{"formula": "GeNbS3", "sg": "Pnma, No. 62", "xc": "r2SCAN+rVV10", "resistivity × MFP, worst axis [×10⁻¹⁶ Ω m²]": 278}
{"formula": "HfPd6Au", "sg": "P4/mmm, No. 123", "xc": "r²SCAN", "resistivity × MFP, worst axis [×10⁻¹⁶ Ω m²]": 14.5}
{"formula": "BaRu2Ge2B", "sg": "P4/mmm, No. 123", "xc": "r²SCAN", "resistivity × MFP, worst axis [×10⁻¹⁶ Ω m²]": 36.4}
{"formula": "V7Zn", "sg": "R-3m, No. 166", "xc": "r²SCAN", "resistivity × MFP, worst axis [×10⁻¹⁶ Ω m²]": 10.3, "degree of spin polarization of the current [%]": -2}
{"formula": "Ta2NbIr", "sg": "Ama2", "xc": "r²SCAN", "resistivity × MFP, worst axis [×10⁻¹⁶ Ω m²]": 17.7}
{"formula": "V6Cr2Ga", "sg": "C2/m, No. 12", "xc": "r²SCAN", "resistivity × MFP, worst axis [×10⁻¹⁶ Ω m²]": 25.9}
{"formula": "IrSe2", "sg": "Pnma", "xc": "r²SCAN", "resistivity × MFP, worst axis [×10⁻¹⁶ Ω m²]": 184}
{"formula": "GdY2Mg3ZnTl2", "sg": "Amm2", "xc": "r²SCAN", "resistivity × MFP, worst axis [×10⁻¹⁶ Ω m²]": 101}
{"formula": "TmNi2Si2", "sg": "I4/mmm, No. 139", "xc": "r²SCAN", "resistivity × MFP, worst axis [×10⁻¹⁶ Ω m²]": 11.6}
{"formula": "LaMg6Ga2", "sg": "P4/mmm, No. 123", "xc": "r²SCAN", "resistivity × MFP, worst axis [×10⁻¹⁶ Ω m²]": 17.9}
{"formula": "NbW6Mo3", "sg": "P2_1/m, No. 11", "xc": "r²SCAN", "resistivity × MFP, worst axis [×10⁻¹⁶ Ω m²]": 9.76}
{"formula": "Ca3Y3Si4", "sg": "Amm2, No. 38", "xc": "r²SCAN", "resistivity × MFP, worst axis [×10⁻¹⁶ Ω m²]": 69.0}
{"formula": "Cu5GaSi", "sg": "Cmcm", "xc": "r²SCAN", "resistivity × MFP, worst axis [×10⁻¹⁶ Ω m²]": 14.6}
{"formula": "Sc4CoSb", "sg": "C2/c, No. 15", "xc": "r²SCAN", "resistivity × MFP, worst axis [×10⁻¹⁶ Ω m²]": 127, "degree of spin polarization of the current [%]": -26}
{"formula": "Au2Al", "sg": "Pnma, No. 62", "xc": "r²SCAN", "resistivity × MFP, worst axis [×10⁻¹⁶ Ω m²]": 18.4}
{"formula": "PdCu14Si", "sg": "Amm2, No. 38", "xc": "r²SCAN", "resistivity × MFP, worst axis [×10⁻¹⁶ Ω m²]": 11.7}